Compound, Symmetry, Theory, Result
Mg2Pd8Sb, Immm, r2SCAN, Vzz at the Mg nucleus -0.40 ×10²¹ V/m²; Mg quadrupolar asymmetry parameter ηQ 0.09; absolute value of the nuclear quadrupole coupling constant of magnesium 1.94 MHz; maximum magnesium nuclear quadrupole resonance (NQR) frequency 0.579 MHz; Vzz at the Sb nucleus 12.1 ×10²¹ V/m²; Sb quadrupolar asymmetry parameter ηQ 0.50
Au8Zn2Sn, C2/m, r2SCAN, Vzz at the Zn nucleus -4.38 ×10²¹ V/m²; Zn quadrupolar asymmetry parameter ηQ 0.67; absolute value of the nuclear quadrupole coupling constant of zinc 12.9 MHz; maximum zinc nuclear quadrupole resonance (NQR) frequency 3.61 MHz; Vzz at the Sn nucleus 18.1 ×10²¹ V/m²; Sn quadrupolar asymmetry parameter ηQ 0.56
Zr6SiTe2, P-62m, r2SCAN, Vzz at the Si nucleus -3.27 ×10²¹ V/m²; Si quadrupolar asymmetry parameter ηQ 0.00; Vzz at the Te nucleus -1.01 ×10²¹ V/m²; Te quadrupolar asymmetry parameter ηQ 0.00
La6IrAg2, P2_1/c, r2SCAN, Vzz at the Ag nucleus 6.75 ×10²¹ V/m²; Ag quadrupolar asymmetry parameter ηQ 0.97
anti-PbCl2-type Rb2Te, -, r2SCAN+rVV10, Vzz at the Te nucleus 1.88 ×10²¹ V/m²; Te quadrupolar asymmetry parameter ηQ 0.83
NbS2Cl2, C2/m, r2SCAN+rVV10, Vzz at the Nb nucleus 6.15 ×10²¹ V/m²; Nb quadrupolar asymmetry parameter ηQ 0.26; absolute value of the nuclear quadrupole coupling constant of niobium 47.6 MHz; maximum niobium nuclear quadrupole resonance (NQR) frequency 7.88 MHz; Vzz at the Cl nucleus -11.8 ×10²¹ V/m²; Cl quadrupolar asymmetry parameter ηQ 0.92
Tl2SrCl4, P4122, r2SCAN+rVV10, Vzz at the Sr nucleus 3.60 ×10²¹ V/m²; Sr quadrupolar asymmetry parameter ηQ 0.85; absolute value of the nuclear quadrupole coupling constant of strontium 26.5 MHz; maximum strontium nuclear quadrupole resonance (NQR) frequency 4.15 MHz
CsTl2F3, Pmc2_1, r2SCAN+rVV10, Vzz at the Cs nucleus -5.53 ×10²¹ V/m²; Cs quadrupolar asymmetry parameter ηQ 0.86; absolute value of the nuclear quadrupole coupling constant of cesium 0.459 MHz; maximum cesium nuclear quadrupole resonance (NQR) frequency 0.090 MHz
CsTaCl2F4, P4_2/mcm, r2SCAN, Vzz at the F nucleus 3.86 ×10²¹ V/m²; F quadrupolar asymmetry parameter ηQ 0.44
NiRhVS4, Imma, r2SCAN, Vzz at the V nucleus -3.22 ×10²¹ V/m²; V quadrupolar asymmetry parameter ηQ 0.74; absolute value of the nuclear quadrupole coupling constant of vanadium 4.05 MHz; maximum vanadium nuclear quadrupole resonance (NQR) frequency 0.818 MHz
SrB2Se4, P2_1/c, r2SCAN, Vzz at the Sr nucleus -2.75 ×10²¹ V/m²; Sr quadrupolar asymmetry parameter ηQ 0.18; absolute value of the nuclear quadrupole coupling constant of strontium 20.3 MHz; maximum strontium nuclear quadrupole resonance (NQR) frequency 3.37 MHz
Er4Rh7Sb6, Im-3m, r2SCAN, Vzz at the Sb nucleus 8.84 ×10²¹ V/m²; Sb quadrupolar asymmetry parameter ηQ 0.00; absolute value of the nuclear quadrupole coupling constant of antimony 116 MHz; maximum antimony nuclear quadrupole resonance (NQR) frequency 34.8 MHz
Cu4TeSe2S, I-4, r2SCAN, Vzz at the S nucleus 1.54 ×10²¹ V/m²; S quadrupolar asymmetry parameter ηQ 0.00; absolute value of the nuclear quadrupole coupling constant of sulfur 2.58 MHz; maximum sulfur nuclear quadrupole resonance (NQR) frequency 1.29 MHz
Y2Mn3Al9, Cmcm, r2SCAN, Vzz at the Y nucleus -1.39 ×10²¹ V/m²; Y quadrupolar asymmetry parameter ηQ 0.20
Cs4RbPu3O12, I4/mmm, r2SCAN+U, Vzz at the Cs nucleus 10.1 ×10²¹ V/m²; Cs quadrupolar asymmetry parameter ηQ 0.63; absolute value of the nuclear quadrupole coupling constant of cesium 0.834 MHz; maximum cesium nuclear quadrupole resonance (NQR) frequency 0.171 MHz; Vzz at the Rb nucleus -0.47 ×10²¹ V/m²; Rb quadrupolar asymmetry parameter ηQ 0.08
CsKSiSe2S, C2/m, r2SCAN+rVV10, Vzz at the Cs nucleus 4.58 ×10²¹ V/m²; Cs quadrupolar asymmetry parameter ηQ 0.94; absolute value of the nuclear quadrupole coupling constant of cesium 0.380 MHz; maximum cesium nuclear quadrupole resonance (NQR) frequency 0.074 MHz; Vzz at the K nucleus 0.82 ×10²¹ V/m²; K quadrupolar asymmetry parameter ηQ 0.43
Hf3Bi, Cmcm, r2SCAN, Vzz at the Bi nucleus -25.1 ×10²¹ V/m²; Bi quadrupolar asymmetry parameter ηQ 0.96; absolute value of the nuclear quadrupole coupling constant of bismuth 256 MHz; maximum bismuth nuclear quadrupole resonance (NQR) frequency 39.3 MHz
Sr2Zn4In3Ge, P-4m2, r2SCAN, Vzz at the Sr nucleus 1.99 ×10²¹ V/m²; Sr quadrupolar asymmetry parameter ηQ 0.68; absolute value of the nuclear quadrupole coupling constant of strontium 14.6 MHz; maximum strontium nuclear quadrupole resonance (NQR) frequency 2.35 MHz; Vzz at the Ge nucleus -8.70 ×10²¹ V/m²; Ge quadrupolar asymmetry parameter ηQ 0.00
Y12Ni6Pb, Im-3, r2SCAN, Vzz at the Y nucleus -4.07 ×10²¹ V/m²; Y quadrupolar asymmetry parameter ηQ 0.10; Vzz at the Ni nucleus -5.98 ×10²¹ V/m²; Ni quadrupolar asymmetry parameter ηQ 0.86; absolute value of the nuclear quadrupole coupling constant of nickel 23.4 MHz; maximum nickel nuclear quadrupole resonance (NQR) frequency 13.1 MHz
Ti2PdAl3, P6_3/mmc, r2SCAN, Vzz at the Ti nucleus -1.03 ×10²¹ V/m²; Ti quadrupolar asymmetry parameter ηQ 0.00; absolute value of the nuclear quadrupole coupling constant of titanium 6.15 MHz; maximum titanium nuclear quadrupole resonance (NQR) frequency 1.32 MHz; Vzz at the Pd nucleus 3.18 ×10²¹ V/m²; Pd quadrupolar asymmetry parameter ηQ 0.00
Na2CaLaF8, Pmmm, r2SCAN, Vzz at the Na nucleus 0.22 ×10²¹ V/m²; Na quadrupolar asymmetry parameter ηQ 0.63; absolute value of the nuclear quadrupole coupling constant of sodium 0.562 MHz; maximum sodium nuclear quadrupole resonance (NQR) frequency 0.299 MHz; Vzz at the Ca nucleus 1.22 ×10²¹ V/m²; Ca quadrupolar asymmetry parameter ηQ 0.35
Cs2UCl7, C2/c, r2SCAN+U, Vzz at the Cs nucleus -4.95 ×10²¹ V/m²; Cs quadrupolar asymmetry parameter ηQ 0.80; absolute value of the nuclear quadrupole coupling constant of cesium 0.411 MHz; maximum cesium nuclear quadrupole resonance (NQR) frequency 0.082 MHz
Mg2Pd4Pt2B, I4/mmm, r2SCAN, Vzz at the Mg nucleus 0.30 ×10²¹ V/m²; Mg quadrupolar asymmetry parameter ηQ 0.00; absolute value of the nuclear quadrupole coupling constant of magnesium 1.46 MHz; maximum magnesium nuclear quadrupole resonance (NQR) frequency 0.439 MHz; Pd quadrupolar asymmetry parameter ηQ 0.36
La7AgMn8O24, Pm-3m, r2SCAN+U, Vzz at the Ag nucleus 0.00 ×10²¹ V/m²; Vzz at the Mn nucleus 0.44 ×10²¹ V/m²; Mn quadrupolar asymmetry parameter ηQ 0.00; absolute value of the nuclear quadrupole coupling constant of manganese 3.53 MHz; maximum manganese nuclear quadrupole resonance (NQR) frequency 1.06 MHz